First-principles data

According to r2SCAN-L, VBaS₃ (Pm-3m, cubic) (remark: another spin order may be lower) has a total spin moment of 0.96 μB per formula unit.

At the HSE06 level, LiNi2FeO4 (P2/m) shows a M_tot per f.u. of 0.00 Bohr magnetons.

According to r2SCAN+U+rVV10, FeSbO₄ (Cmmm, orthorhombic) has a total magnetic moment per formula unit of 0.00 μB.

According to LDA, GaCo₃ (Fm-3m, cubic) has a M_tot per f.u. of 3.89 Bohr magnetons.

According to SCAN, Fe2CoNiB2 (Cm) (remark: another spin order may be lower) has a total magnetic moment of 6.47 μB/formula unit.

According to r²SCAN, LaYGe3 (Cmcm) has a total magnetic moment of 0.00 μB/formula unit.

According to r2SCAN+rVV10, LiCaGaN2 (P21/c) has a magnetic moment per formula unit of 0.00 μB.

At the TM level, MoMnF₆ (P6₃/mmc, hexagonal) (remark: another spin order may be lower) shows a net moment of 6.91 μB/formula unit.

According to r²SCAN, WMg₂BaN₄ (I-42m, tetragonal) has a net moment of 0.00 μB/formula unit.

At the r2SCAN+rVV10 level, Bi₂HgRa₂ (Ibam, orthorhombic) shows a magnetic moment per formula unit of 0.00 μB.

At the PBE level, HfSiO4 (Cmcm) shows a net moment per formula unit of 0.00 μB.

According to r²SCAN, laitakarite (Bi₄Se₃) (R-3m, rhombohedral) has a net magnetic moment of 0.00 μB per formula unit.